{"compound": "La2GaAlO6", "space_group": "I4/m, no. 87", "method": "SevenNet-l3i5 (machine-learned potential)", "unit cell volume [Å³]": 232.1, "number of formula units Z": 2}
{"compound": "K2Rh2SeS3", "space_group": "Cm", "method": "HSE06", "unit cell volume (16 atoms) [Å³]": 332.5, "volume per atom [Å³]": 20.78}